| compound | space group | method | result |
|---|---|---|---|
| La2Zr4Ti2N9 | C2/m | r2SCAN | unit-cell volume (Z = 2) 456.3 Å³ |
| TaNbOs8 | Pm | r2SCAN | unit cell volume (10 atoms) 147.6 Å³ |
| Rb2MnV2O8 | P4bm | PBE+U | volume of the conventional unit cell (26 atoms) 468.5 Å³; volume per atom 18.02 Å³ |
| η-Mo3Mn3C | - | r2SCAN | volume of the conventional unit cell (Z = 16) 1449 Å³; volume per atom 12.94 Å³ |
| Na3N | P63/mmc | PBEsol | unit cell volume 129.0 Å³; number of atoms in the cell 8 |
| MgHgZn2S4 | Cm | r2SCAN+D4 | unit cell volume 345.4 Å³; number of formula units Z 2; volume per atom 21.59 Å³ |
| AlSiSb | P3m1 | MACE-MPA-0 (machine-learned potential) | conventional cell volume (6 atoms) 159.5 Å³; volume per atom 26.59 Å³ |
| Ni9BiSb2O3 | P-3m1 | r2SCAN | cell volume V (Z = 1) 188.9 Å³; volume per atom 12.59 Å³ |
| CrRhGe | Ima2 | PBE | unit cell volume 532.8 Å³; number of atoms in the cell 36 |
| NbRh | P4/mmm | r2SCAN | volume of the conventional unit cell (Z = 1) 31.28 Å³; volume per atom 15.64 Å³ |
| TiNb2CN2 | I4mm | LDA | volume of the unit cell 123.9 Å³; number of atoms in the cell 12 |
| Sr2MgH6 | P-3m1 | r2SCAN+rVV10 | cell volume 107.3 Å³; number of atoms in the cell 9 |
| BaPb2Ag3O6 | C2/m | PBEsol | unit cell volume (Z = 2) 377.9 Å³ |
| Ti2V3Cu | R-3m | HSEsol | unit cell volume (hexagonal axes, 18 atoms) 248.6 Å³; volume per atom 13.81 Å³ |
| RbKMg2Sb2 | P4mm | r2SCAN | cell volume (6 atoms) 199.0 Å³; volume per atom 33.17 Å³ |
| FeCoNi6 | P4/mmm | MEAM (force field) | unit cell volume 88.91 Å³; number of formula units Z 1 |
| Zn3CdBi2P2N8 | P1 | HSE06 | unit cell volume 204.7 Å³; number of formula units Z 1 |
| MgHg2Te3 | Imm2 | PBEsol | volume of the unit cell (12 atoms) 410.2 Å³ |
| MoN2F4 | P-1 | optB88-vdW | cell volume 110.3 Å³; number of formula units Z 1 |
| TaNb2WMo4 | P2/m | LDA | unit-cell volume 126.9 Å³; number of formula units Z 1 |
| Sc2InAlO6 | R3 | PBE | volume of the unit cell (hexagonal axes) 341.5 Å³; number of formula units Z 3; volume per atom 11.38 Å³ |
| Mg2ScTaO6 | P4/mmm | PBEsol | cell volume (Z = 1) 124.3 Å³ |
| CoNi15Ge4 | P4/mmm | r2SCAN | volume of the unit cell (Z = 1) 219.2 Å³ |
| V3Mn | Cmmm | PBE+rVV10L | unit-cell volume 100.3 Å³; number of atoms in the cell 8 |